Simulation summary

| crystal | symmetry | system | method | remark | net moment [μB/atom] |
|---|---|---|---|---|---|
| Ag3RuF7 | Cm | - | TASK | - | 0.18 |
| Li2RhGa | Fm-3m | - | DFT (r2SCAN) | - | 0.00 |
| ZnMnGeO4 | Pnma | - | r2SCAN+U | - | 0.00 |
| TbAuIn2 | Cmcm | - | DFT (r2SCAN) | 4f moments left out | 0.00 |
| Ca2CrF6 | P2_1/c | - | r2SCAN+U | - | 0.44 |
| DyBiSe3 | R3m | - | r2SCAN+rVV10 | 4f moments left out | 0.00 |
| Ru2Al3 | I4/mmm | - | r2SCAN+rVV10 | - | 0.00 |
| Ag2BeSiO4 | C222_1 | - | DFT (r2SCAN) | - | 0.00 |
| Ca5P3 | P6_3/mcm | - | r2SCAN+rVV10 | the magnetic order is undecided | 0.12 |
| Hf2TiGa | P4/mmm | - | DFT (r2SCAN) | - | 0.00 |
| Tl2Hg3S4 | P-43m | - | DFT (r2SCAN) | - | 0.00 |
| ZnCr2O4 | Fd-3m | - | PBE+D3 | in its own antiferromagnetic order | 0.00 |
| NaMn3Cl8 | C2/m | - | r2SCAN+U+rVV10 | - | 1.17 |
| haydeeite (Cu3Mg(OH)6Cl2) | - | - | vdW-DF-cx | - | 0.17 |
| Ag3As | Pmmn | - | DFT (r2SCAN) | - | 0.00 |
| SrAgF6 | R-3m | - | DFT (r2SCAN) | - | 0.12 |
| Co7Cu (100) surface | Imm2 | t_film = 4.9 Å | DFT (LDA) | - | 1.51 |
| Li2SrNpF8 | C2 | - | r2SCAN+U | - | 0.25 |
| Hf2FeCoNi5 | P-1 | - | DFT (PBEsol) | - | 0.34 |
| Cs2LaNpS4 | P-3m1 | - | r2SCAN+rVV10 | - | 0.50 |
| Hf2CoCu | P4/mmm | - | DFT (r2SCAN) | - | 0.11 |
| Co2NiMgN | P4/mmm | - | r2SCAN+SOC | - | 0.63 |
| Ti2AgC | P63/mmc | - | DFT (r2SCAN) | - | 0.14 |
| Mn6Ru6Ga3Ge | R-3m | - | DFT (r2SCAN) | - | 0.00 |